Q: What does PBEsol+D3(BJ) give for AgAlSTe (P1) (P1 order with 58% unlike pairs) (remark: doubtful: it includes the strain energy of another functional's geometry)?
A: The energy per atom referenced to the I212121 atomic arrangement is 3.848 meV/atom.